Computed values

1. Ni(001) on YAlO3(100) (orthorhombic perovskite structure): r2SCAN+rVV10 with HSE06 band edges Schottky barrier height for electrons 3.09 eV